Simulation summary

When AgRaO$_{2}$ (P4/mmm) is calculated with DFT (r2SCAN), the fraction of daylight transmitted by a 10-nm-thick film is 90 %, the energy width ΔE of the hyperbolic window is 1.69 eV and the average interband ε₂ between 800 and 2500 nm is 0.61.